We ran a thermal average over PBEsol's bands (fitted to HSE06's) on CdIn2S4 in Fd-3m and found that its HSE06 conductivity effective mass of electrons is 0.154 m0. When Li2ZnGeS4 in Pc is calculated with r²SCAN, the C46 is -0.4 GPa. We ran r²SCAN on Cs3NaGe4 in Cmcm and found that its mean atomic volume is 36 A^3/atom. When hexagonal CaMo$_{13}$P$_{9}$ in P-6m2 is calculated with r²SCAN, the shortest Mo–P distance is 2.35 Å and the shortest Ca–P distance is 2.89 Å. We ran rev-vdW-DF2 on the (100) surface of orthorhombic ScNbPt$_{2}$Sn$_{2}$ in Pmn2$_{1}$ (film thickness 8.8 Å) and found that its E$_{vac}$ − E$_{CBM}$ is 4.2 eV. We ran r²SCAN on monoclinic SrAs$_{2}$P in C2/m and found that its bulk modulus divided by modulus of rigidity is 2.03, its v$_{l}$ is 4.07 km/s, its transverse sound velocity is 2.22 km/s, its average elastic wave velocity v$_{m}$ is 2.47 km/s, its Debye temp. is 254 K and its amorphous limit of the lattice thermal conductivity is 0.56 W m-1 K-1. When triclinic NiGeSi$_{2}$O$_{7}$ in P1 (temperature: 300) is calculated with Boltzmann equation in r²SCAN+U, the mean phonon Γ/ω at 300 K (r2SCAN+U BTE) is 1.30 % and the wave-like tunneling fraction of the lattice thermal conductivity at 300 K from the Boltzmann transport equation with r2SCAN+U is 3.00 %. When δ-VPO$_{5}$ (uniaxial [001] strain of -1%) is calculated with HSE, the computed band-gap energy is 3.4 eV. We ran r²SCAN+U on tetragonal Cs$_{3}$MnF$_{6}$ in I4/mmm and found that its per-atom electron population of the occupied Cs(5p) states is 6.0, its occupied Cs 5p band centre relative to the VBM is -7.51 eV, its per-atom electron population of the occupied Mn(3d) states is 4.8, its occupied Mn 3d band centre relative to the VBM is -3.87 eV, its per-atom electron population of the occupied F(2p) states is 5.7 and its occupied F 2p band centre relative to the VBM is -3.65 eV. When hexagonal SrCd$_{5}$ in P6/mmm is calculated with GGA-PBEsol, the min. optical phonon freq. at Γ (imag. as negative) is 42.21 cm^-1. When cubic CaLaCu$_{2}$ in Fm-3m is calculated with r²SCAN, the computed band-gap energy is 0.0 eV. We ran LDA on hexagonal Pt$_{3}$Rh in P-6m2 (cell parameters taken from Pt$_{3}$Au) and found that its net magnetization is 0.0 Bohr magnetons per atom. When cubic GaAs(110) on top of rhombohedral RhF$_{3}$(10-14) is calculated with r²SCAN+rVV10, the ideal work of separation is 2.03 J/m², the closest atomic contact across the interface is 1.87 Å and the interface dipole potential step ΔV is -2.82 eV. We ran r²SCAN on BaAuIn5 in P4/mmm and found that its unscreened Drude plasma frequency ħω_p is 5.27 eV, its minimum unscreened plasma energy over polarizations is 4.72 eV, its lowest plasmon energy is 11.10 eV, its −Re(ε)/Im(ε) at a wavelength of 633 nm is 0.90, its solar absorptance at zero transmittance is 27 % and its luminous transmittance T$_{lum}$ for a 10 nm thin film is 22 %. We ran r²SCAN on orthorhombic Ba$_{2}$Cd$_{3}$AuGe$_{4}$ in C222 and found that its min. optical phonon freq. at Γ (imag. as negative) is 20.53 cm^-1. We ran r²SCAN on monoclinic ordered Ga$_{0.75}$Al$_{0.25}$P$_{0.25}$Sb$_{0.75}$ in Cm (biaxial ε$_{∥}$ = +1%, (010) plane) and found that its min. optical phonon freq. at Γ (imag. as negative) is 52.81 cm^-1. When rhombohedral In$_{6}$AsO$_{12}$ in R-3 is calculated with HSE, the max abs(m) in O atomic spheres is 0.16 μB. When C4H8AsOPS2 in P-1 is calculated with r²SCAN+rVV10 shifted to the HSE06 gap, the long-wavelength refractive index is 1.95, the optical permittivity ε$_{opt}$ is 3.80, the index of refraction at 589 nm is 2.00, the long-wavelength birefringence is 0.102, the birefringence Δn at 589 nm is 0.124 and the Abbe value is 26. When tetragonal AgHg$_{2}$GaTe$_{4}$ in I-42m is calculated with Boltzmann equation in the hybrid HSE06, the wave-like tunneling fraction of κ$_{L}$ at 300 K from the Boltzmann transport equation with HSE06 is 6.63 %, the ratio of maximum to minimum directional lattice thermal conductivity at 300 K from the Boltzmann transport equation with HSE06 is 1.18, the phonon thermal conductivity κ$_{ph}$ in the direction where it is lowest, from the Boltzmann equation with HSE06 at 300 K is 1.05 W m-1 K-1, the phonon ⟨Γ/ω⟩ at 300 K (HSE06, BTE) is 5.59 % and the average lattice thermal conductivity at 300 K (HSE06) is 1.17 W m-1 K-1. We ran LDA on the (11-20) surface of trigonal Ni$_{7}$Cu$_{2}$ in P-31m (film thickness 6.4 Å) (remark: doubtful: it includes the strain energy of another functional's geometry) and found that its γ$_{surf}$ is 2.7 J/m². When electron carriers in orthorhombic AgBF$_{4}$ in Pnma is calculated with r²SCAN + spin-orbit coupling, the S at carrier concentration 1e+18 cm⁻³ and T = 900 K is -575 uV/K, the S at carrier concentration 1e+19 cm⁻³ and T = 900 K is -378 uV/K and the S at carrier concentration 1e+20 cm⁻³ and T = 900 K is -190 uV/K. We ran r²SCAN on cubic Mg$_{3}$Ir$_{2}$Al in Fd-3m and found that its unscreened Drude plasma frequency ħω_p is 3.22 eV, its lowest plasmon energy is 19.15 eV, its solar absorptance at zero transmittance is 44 %, its luminous transmittance T$_{lum}$ for a 10 nm thin film is 24 % and its mean ε2 over 800–2500 nm (interband only, no Drude term) is 32. We ran r²SCAN+U on rhombohedral BiNi$_{2}$InO$_{6}$ in R3 (at a temperature of 300 K) and found that its a-axis lattice thermal conductivity is 12 W m-1 K-1, its κ$_{L}$,b is 12 W m-1 K-1 and its lattice thermal conductivity along [001] is 12 W m-1 K-1. When cubic TiAuAl in F-43m is calculated with r²SCAN, the shear modulus is 61 GPa and the Young's modulus of elasticity is 159 GPa. When tetragonal RuCuSn in P4/nmm is calculated with r²SCAN, the E$_{form}$ is 0.2 eV/atom. We ran PET-OMAD-S (machine-learned potential) on monoclinic NiP$_{2}$ in P2$_{1}$/c and found that its shear modulus (VRH average) is 69.02 GPa, its VRH Young's modulus is 175.8 GPa, its ΔE relative to the pyrite structure is 143.8 meV atom⁻¹, its Poisson's ratio (Hill) is 0.273, its longitudinal acoustic velocity (polycrystalline average) is 6.718 km/s and its polycrystalline shear wave velocity is 3.753 km/s. We ran r²SCAN on Rb7NaSi8 in Pa-3 and found that its m$_{e}$* is 1.30 m0. We ran r²SCAN+rVV10 on triclinic PdH$_{2}$I$_{4}$ in P-1 and found that its energy above the ground-state hull is 60 meV atom⁻¹, its cohesive energy E$_{c}$ is 2.19 eV/atom, its volumetric mass density is 4.83 g/cm3 and its formation energy per atom including spin-orbit coupling is -0.050 eV/atom. We ran r²SCAN with HSE06 band edges on S on Si's site in Y4Si2O7S3 in I41/amd (in the growth that favours it most) (remark: further charges may be stable) and found that its energy of formation for net charge +2 with the electron chemical potential at the VBM is 1.80 eV, its energy of formation for net charge +1 with the electron chemical potential at the VBM is 3.46 eV and its energy of formation for net charge 0 with the electron chemical potential at the VBM is 3.88 eV. When monoclinic Al$_{2}$Si$_{2}$O$_{7}$ in P2$_{1}$/c is calculated with r²SCANh, the computed largest energy gap near the Fermi level is 6.892 eV and the computed highest occupied to lowest unoccupied eigenvalue gap is 6.892 eV. We ran r²SCAN on hexagonal TaWSi in P-62m and found that its electronic DOS in a window of about ±0.2 eV centered on the Fermi energy is 0.302 states/eV per atom. When Na3Nd2ErTe6 in C2/m is calculated with r²SCAN+rVV10, the m$_{e}$* is 0.45 m0.